DFT results

Crystal, Space group, Method, Result
RbIn4Br5, I4/m, r2SCAN+rVV10, electron mass (in the ab plane) 0.56 m_e; electron mass (along c) 0.31 m_e
C14H8ClCuN4, P2/c, r2SCAN+rVV10, electron mass (normal to the bc plane) 2.4 m_e; electron mass (along c) 9.9 m_e; electron mass (along b) 18 m_e
NaCoRuCl6, C2, r2SCAN+U, electron mass (at 5° from [101]) 37 m_e; electron mass (along b) 42 m_e
BBO, Pbcn, r²SCAN, electron mass (along c) 0.42 m_e; electron mass (along b) 0.61 m_e; electron mass (along a) 0.65 m_e
Li2Mn3I8, R-3m, r2SCAN+U+rVV10, electron mass (in the ab plane) 1.3 m_e
PdSiF6, R-3, r²SCAN, electron mass (in the ab plane) 23 m_e; electron mass (along c) 9.5 m_e
Li5Mn3O8, P1, r2SCAN+U, electron mass (at 15° from [11−1]) 3.0 m_e; electron mass (at 14° from [111]) 4.5 m_e; electron mass (at 6° from [1−10]) 22 m_e
K3AuGe4, Pmmn, r²SCAN, electron mass (along c) 0.44 m_e; electron mass (along a) 0.53 m_e; electron mass (along b) 0.86 m_e
Ca2HfVO6, P2_1/c, r2SCAN+U, electron mass (along b) 0.75 m_e; electron mass (along a) 1.1 m_e
SrBi2O6, P-31m, r²SCAN, electron mass (in the ab plane) 0.40 m_e; electron mass (along c) 0.55 m_e
Ba2LaMoO6, C2/m, r2SCAN+U, electron mass (at 2° from the normal to the bc plane) 0.77 m_e; electron mass (at 2° from c) 1.5 m_e; electron mass (along b) 1.5 m_e
Cs3Cd2F7, I4/mmm, r²SCAN, electron mass (in the ab plane) 0.47 m_e; electron mass (along c) 0.59 m_e
CsCaI2Cl, P4/mmm, r2SCAN+rVV10, electron mass (in the ab plane) 0.42 m_e; electron mass (along c) 2.3 m_e
Rb2LiTiSb2, Ibam, r2SCAN+rVV10, electron mass (along c) 0.49 m_e; electron mass (along b) 32 m_e
Na6TiI8, R-3m, r2SCAN+U+rVV10, electron mass (in the ab plane) 8.7 m_e; electron mass (along c) 23 m_e
YTaS4, C2/c, r2SCAN+rVV10, electron mass (at 10° from a) 0.58 m_e; electron mass (along b) 1.6 m_e; electron mass (at 10° from the normal to the ab plane) 1.8 m_e